Simulation summary

compound & symmetry & theory & remark & result \\
\hline
AuLuSi & P6₃/mmc & WC & - & cell volume V (6 atoms) 115.6 Å³ \\
marcasite FeS2 & Pnnm & DFT (r2SCAN) & - & volume of the conventional unit cell 80.86 Å³; number of atoms in the cell 6 \\
RhPt & R-3m & DFT (PBEsol) & - & volume of the conventional unit cell (hexagonal axes, Z = 3) 85.62 Å³ \\
GaZnNi₂ & Fm-3m & DFT (r2SCAN) & - & unit-cell volume (16 atoms) 187.7 Å³ \\
Ru₄V₃Zr & P4/mmm & DFT (r2SCAN) & doubtful & volume of the unit cell 116.5 Å³; number of atoms in the cell 8 \\
CuCoWTi & Pmmm & vdW-DF3-opt2 & - & cell volume V 52.41 Å³; number of formula units Z 1 \\
spinel Rh₂CuS₄ & Fd-3m & rev-vdW-DF2 & - & volume of the unit cell 947.0 Å³; number of atoms in the cell 56 \\
Rb2AuBi & Cmcm & r2SCAN+SOC & - & conventional cell volume 633.7 Å³; number of formula units Z 4 \\
Hg₂CdBeTe₄ & I-4 & PET-OMat-S (machine-learned potential) & - & cell volume (Z = 2) 520.4 Å³; volume per atom 32.52 Å³ \\
Na3PO4 & Pmn21 & DFT (PBE) & - & volume of the unit cell 226.2 Å³; number of formula units Z 2; volume per atom 14.14 Å³ \\
In₈C & P2₁/c & DFT (r2SCAN) & - & cell volume (Z = 8) 1787 Å³ \\
La4HfZrRu2As4O4 & I-42m & TM & - & cell volume (32 atoms) 606.1 Å³; volume per atom 18.94 Å³ \\
HfSe₂ & P6₃mc & BEEF-vdW & - & unit cell volume (6 atoms) 166.6 Å³ \\
TiLaSe₃ & Cmcm & DFT (r2SCAN) & - & unit cell volume (Z = 4) 477.6 Å³ \\
Ni₄Ca₃As₄ & Immm & DFT (r2SCAN) & - & volume of the conventional unit cell 389.0 Å³; number of atoms in the cell 22 \\
CuRuSc₂ & P4/mmm & DFT (r2SCAN) & - & unit cell volume (Z = 1) 66.16 Å³; volume per atom 16.54 Å³ \\
AlGaN₂ & R3m & DFT (PBEsol) & - & volume of the conventional unit cell (hexagonal axes) 131.0 Å³; number of formula units Z 3 \\
In₃Lu₃Te₂Se₄ & P1 & DFT (PBEsol) & doubtful: it relaxed to a cell whose proportions differ from the given one's by over 8% & volume of the unit cell 337.8 Å³; number of formula units Z 1 \\
LaCeO2S & P3m1 & DFT (r2SCAN) & - & unit cell volume 97.25 Å³; number of formula units Z 1 \\
GaInTiY & F-43m & DFT (PBEsol) & not the ground state & cell volume V 326.6 Å³; number of atoms in the cell 16; volume per atom 20.41 Å³ \\
Mg2Zr2Hg & I4/mmm & HSE12 & - & volume of the conventional unit cell (10 atoms) 218.1 Å³ \\
MoLuN₃ & Cmcm & DFT (r2SCAN) & - & unit cell volume (Z = 4) 259.2 Å³ \\
Bi₂Fe₂CuAu & P-4m2 & SevenNet-l3i5 (machine-learned potential) & - & unit cell volume (6 atoms) 106.0 Å³ \\
Mg4GeSiO8 & P3m1 & AM05 & - & volume of the conventional unit cell 153.9 Å³; number of formula units Z 1; volume per atom 10.99 Å³ \\